Simulation summary

Cs$_{5}$SbS$_{4}$ [No. 8]; r2SCAN+rVV10; volume of the conventional unit cell: 987.8 Å³; number of formula units Z: 2; volume per atom: 49.39 Å³
CdIn3Sb3Te [R3m]; r2SCAN+rVV10; volume of the conventional unit cell (hexagonal axes, Z = 3): 834.5 Å³; volume per atom: 34.77 Å³